{"formula": "CrGaF6", "sg": "R-3, No. 148", "xc": "r2SCAN+U", "total magnetic moment [μB/formula unit]": 3.00}
{"formula": "PdMn", "sg": "P4/mmm, No. 123", "xc": "optB86b-vdW", "total magnetic moment [μB/formula unit]": 0.00}